First-principles data

AlF3(01-12) on AgTaF6(001) by r2SCAN+rVV10 -> ideal work of separation 0.991 J/m², shortest interfacial contact distance 1.79 angstrom, interface dipole 1.96 eV
monoclinic C16H18O3 (P21) by r2SCAN+rVV10 -> distance to the convex hull 176 meV/atom, cohesive energy per atom 4.89 eV/atom, crystal density 1.34 g/cm3
cubic RuP3 (Im-3) by r2SCANh -> formation energy from the elements -0.46 eV/atom
RbCoPaS3 (Cmcm) by r2SCAN -> occupied Pa 5f band center relative to the Fermi level -1.89 eV, S 3p electron count per atom (filled states) 4.6, occupied S 3p band center relative to the Fermi level -4.12 eV
orthorhombic YAuSnS3 (Cmcm) by r2SCAN (remark: has imaginary modes) -> softest phonon mode frequency (negative if unstable) -31 cm^-1, phonon cut-off frequency ν_max 354 cm^-1, highest zone-centre LO frequency 353 cm^-1
Mg6Pd2Bi (Immm) by r2SCAN -> interband part of Im ε(ω) at a photon energy of 0.5 eV 96, interband part of Im ε(ω) at a photon energy of 0.75 eV 68, interband part of Im ε(ω) at a photon energy of 1 eV 52, interband part of Im ε(ω) at a photon energy of 1.25 eV 40, interband part of Im ε(ω) at a photon energy of 1.5 eV 27, interband part of Im ε(ω) at a photon energy of 2 eV 17
hexagonal SrCu3Si2 (P6/mmm) by r2SCAN -> shear modulus 47 GPa, tensile modulus 122 GPa
orthorhombic Na2PuO4 (Pbam) by r2SCAN -> distance to the convex hull 0.0 meV/atom, cohesive energy per atom 4.86 eV/atom, crystal density 6.24 g/cm3, formation enthalpy with spin-orbit coupling -2.531 eV/atom
BaReO4 (I41/a) by r2SCAN -> shortest Re–O bond length 1.78 angstrom, shortest Ba–O bond length 2.74 angstrom
rhombohedral Mg2Zn3SSe4 (R3m) by r2SCAN -> formation energy from the elements -1.12 eV/atom
orthorhombic Y3Pd2Sn3 (Cmcm) by r2SCAN -> average partial charge on yttrium by Bader partitioning 1.66 e, average partial charge on palladium by Bader partitioning -1.28 e, average partial charge on tin by Bader partitioning -0.81 e
tetragonal CaC2 (I4/mmm) by an optimally tuned hybrid (PBE-based) -> calculated Eg^dir − Eg (optimally tuned hybrid) 1.22 eV, optimally tuned αSR 37.3 %, second central moment of the Wannier function used in the tuning procedure 1.70 Å²
monoclinic Ba3Cr2O8 (C2/c) by r2SCAN+U -> formation energy from the elements -2.69 eV/atom
hexagonal Tb5Si3C (P63/mcm) by r2SCAN -> EFG tensor eigenvalue Vzz for Si 3.97 ×10²¹ V/m², quadrupole asymmetry parameter for silicon 0.22, EFG tensor eigenvalue Vzz for C -1.22 ×10²¹ V/m², quadrupole asymmetry parameter for carbon 0.00
rhombohedral BiAlO3 (R3c), H interstitial (H_i), in the growth limit that most favours this defect by r2SCAN with HSE06 band edges -> defect formation energy at mid-gap 0.97 eV
BaCaZn4 (Immm) by r2SCAN -> real relative permittivity (n² − k²) at 633 nm -13, imaginary part of the dielectric constant at a wavelength of 633 nm 8.5